[PBEsol] Cr3Si in Fm-3m, -1.6% [001] uniaxial strain: lowest optical phonon frequency at Γ (imaginary shown as negative) = 185.1 cm^-1
[r²SCAN with spin–orbit coupling] Ca3Sn2O7 in Cmcm: r2SCAN-calculated gap including spin-orbit effects = 3.34 eV
[r²SCAN with spin–orbit coupling] BiHSe2O6 in Cc, conduction electrons: Seebeck coefficient (1e+18 cm⁻³ doping, 900 K) = -715 uV/K, Seebeck coefficient (1e+19 cm⁻³ doping, 900 K) = -516 uV/K, Seebeck coefficient (1e+20 cm⁻³ doping, 900 K) = -318 uV/K, Seebeck coefficient (1e+21 cm⁻³ doping, 900 K) = -120 uV/K
[r²SCAN with HSE06 band edges] Sr2TeF2 in I4/mmm, Sr vacancy (remark: further charges may be stable): no. of unpaired e⁻ (charge -1) = 1, no. of unpaired e⁻ (charge -2) = 0.00
[r²SCAN+D3(BJ)-ATM] Ti5TaIn4 in P4/mmm (remark: doubtful: it includes the strain energy of another functional's geometry): formation energy = -0.20 eV atom⁻¹
[r²SCAN+rVV10] PuNaCl5 in C2/c: Nv at room temperature = 1.3e+20 cm⁻³, energy offset ΔE to the next same-spin valence band = 0.23 eV, energy separation between the spin-up and spin-down valence-band maxima = 0.48 eV
[r²SCAN with spin–orbit coupling] Y3ScS6 in P21/m, holes: Seebeck coefficient (1e+18 cm⁻³ doping, 300 K) = 496 uV/K, Seebeck coefficient (1e+19 cm⁻³ doping, 300 K) = 299 uV/K, Seebeck coefficient (1e+20 cm⁻³ doping, 300 K) = 120 uV/K
[r²SCAN+U] NaSr3FeO6 in R-3c: mh (∥ ab) = 3.9 m_e, hole effective mass along c = 3.1 m_e
[HSE06 with spin-orbit coupling] InSiS3 in R-3: minimum direct gap minus fundamental gap from HSE06 with spin-orbit coupling = 0.66 eV, SOC-induced band gap narrowing (HSE06) = 0.00 eV
[rVV10] ErHCl, ultrathin sheet, parallel-stacked bilayer, Cl on top of Cl: unit cell dimension a = 3.802 Å, thickness between the outermost atoms = 15.84 Å, center-to-center interlayer distance = 9.650 Å
[r²SCAN+rVV10 with HSE06 band edges] Fm-3m RbH(110) on P21/c Ca3WO6(001): valence-band edge of the film above that of the substrate = 2.05 eV, conduction-band edge of the film above that of the substrate = 1.33 eV
[HSE06] Ru2SrBa3O9 in P-3m1: computed direct band gap = 2.65 eV
[r²SCAN+rVV10] CuK2Sb in Cmcm: energy above the hull (EAH) = 30 meV atom⁻¹, cohesive energy per atom = 2.58 eV atom⁻¹, calculated density = 3.46 g/cc, heat of formation with spin-orbit effects included = -0.390 eV atom⁻¹
[r²SCAN with HSE06 band edges] zincblende GeSi, Cu(Ge) (remark: further charges may be stable): no. of unpaired e⁻ (charge -1) = 0.00, no. of unpaired e⁻ (charge -2) = 1
[r2SCAN] Rh6CaSe8 in R-3: 3d-projected local density of states at the Fermi level per eV per calcium atom = 0.12, 4d-projected local density of states at the Fermi level per eV per rhodium atom = 0.81, 4p-projected local density of states at the Fermi level per eV per selenium atom = 0.37
[r2SCAN] a-CoTaFeZr (atomic ratio Co:Ta:Fe:Zr = 72:11:10:7) (remark: a learned potential made the glass; some cells are partly ordered; this method failed its lab check): vibrational thermal conductivity κ_vib (300 K) = 0.73 W m⁻¹ K⁻¹
[r2SCAN] Sc2Au6In in C2/m: second-order elastic constant C46 = 3.3 GPa
[r2SCAN] Pd2BaO3 in I41/amd: Ba phonon band center = 82 cm^-1, Pd phonon band center = 200 cm^-1, O phonon band center = 433 cm^-1
[HSE06 with spin–orbit coupling] InAuS in P21/c, hole carriers: (S²σ/τ)_max at room temperature = 20 ×10¹⁰ W/(m K² s), (S²σ/τ)_max at T = 600 K = 52 ×10¹⁰ W/(m K² s), (S²σ/τ)_max at T = 900 K = 72 ×10¹⁰ W/(m K² s)
[HSE06 with spin–orbit coupling] Al0.8125In0.1875As/Ga0.6875In0.3125As heterojunction grown on InP(001): conduction-band edge of the second layer above that of the first layer = -0.740 eV, valence-band edge of the first layer above that of the second layer = -0.425 eV, computed band gap Eg of the first layer = 1.753 eV, computed band gap Eg of the second layer = 0.589 eV
[r2SCAN] SmCuSn in P63mc: zz component of the Cu electric-field-gradient tensor in its principal axis system = 1.14 ×10²¹ V/m², copper electric field gradient (EFG) asymmetry parameter = 0.00, magnitude of e²qQ/h at the Cu site = 6.06 MHz, Cu NQR frequency ν_NQR (highest line) = 3.03 MHz, zz component of the Sn electric-field-gradient tensor in its principal axis system = 7.71 ×10²¹ V/m², tin electric field gradient (EFG) asymmetry parameter = 0.00
[r²SCAN+rVV10] cubic KCl(100) on top of rhombohedral IrF3(10-11): work of separation = 0.879 J m-2, minimum distance across the interface d_min = 2.26 Å, potential step due to the interface dipole = -1.64 eV
[r²SCAN+rVV10] La3SbTe2 in Immm: density of states at the Fermi level = 0.52 per eV per atom
[r2SCAN] Ni2RhPtGe2 in P4mm: plasma energy ħω_p = 3.69 eV, root-mean-square Fermi velocity = 4.20 ×10⁵ m/s, resistivity–mean free path product (ρλ) = 16.1 ×10⁻¹⁶ Ω m², ωp,min = 3.56 eV, largest principal value of ωp = 3.76 eV, ρλ product along the best axis = 15.9 ×10⁻¹⁶ Ω m²